Simulation summary

| Compound | Space group | Functional | m*_DOS (electrons) [mₑ] | Effective conduction band density of states (300 K) [per cm³] | Spacing of the two lowest conduction bands in the spin channel of the CBM [eV] | Effective mass of a hole (m*_h) [mₑ] | Valence-band density-of-states effective mass [mₑ] | Effective density of states in the valence band at room temperature [per cm³] |
|---|---|---|---|---|---|---|---|---|
| Na2BaMnCl8 | No. 10 | r²SCAN+U+rVV10 | 21 | 2.5e+21 | 0.22 | 2.7 | 7.4 | 5e+20 |